When tetragonal O₄PuY (space group P4/mmm) is calculated with r2SCAN+U, the formation energy is -3.49 eV/atom.
When tetragonal AsCeOPd (space group P4/nmm) is calculated with r2SCAN, the formation energy is -2.04 eV/atom.